Calculated properties

| crystal | symmetry | case | functional | remark | result |
|---|---|---|---|---|---|
| CuGeInSe4 | I-4, No. 82 | Nd at the In position | HSE06 | 4f levels left out | E(0/-2) - E_VBM 1.69 eV; E_CBM - E(0/-2) 0.05 eV |
| amorphous Al₄₀O₆₀ | - | Gd_Al, arithmetic mean over sites | r2SCAN | the same calculation in HSE06 failed its lab check; a learned potential made the glass | E(+1/0) - E_VBM 0.15 eV; E(0/-1) - E_VBM 4.54 eV |
| Ca3AsCl3 | Pm-3m | Se on As's site | HSE06 | further charges may be stable | E(+1/0) - E_VBM 2.63 eV; E_CBM - E(+1/0) 0.10 eV |
| C₇H₆N₄Zn | C2/c | V_H, Wyck. 8f, x/a = 0.01, y/b = 0.24, z/c = 0.88 | r²SCAN+rVV10 with HSE06 band edges | - | E(+1/0) - E_VBM 1.16 eV; E_CBM - E(+1/0) 4.03 eV; E(0/-1) - E_VBM 4.23 eV; E_CBM - E(0/-1) 0.96 eV |